Computed values

| Formula | Space group | Functional | Remark | Net moment per formula unit [μB] |
|---|---|---|---|---|
| tetragonal Ti$_4$VN$_5$ | #87 | DFT-r2SCAN | - | 0.00 |
| tetragonal Ca$_2$HgZnS$_4$ | #121 | DFT-r2SCAN | - | 0.00 |
| tetragonal CaCoAuSi$_2$ | #119 | DFT-r2SCAN | another spin order may be lower | 1.41 |
| LuCuS2 | P21/c | r²SCAN+rVV10 | - | 0.00 |